Simulation summary

r2SCAN gives In3Ag2Ca2 (C2/m, #12) a resistivity times mean free path along worst axis of 21.0 ×10⁻¹⁶ Ω m².